Compound  Space group  Method  Result
Cs₃Ti₂Br₉  #36  r2SCAN+U+rVV10  unit cell volume 1863 Å³; number of atoms in the cell 56; volume per atom 33.27 Å³
molybdenum phosphide (MoP)  #187  DFT (PBEsol)  unit cell volume (Z = 1) 28.26 Å³; volume per atom 14.13 Å³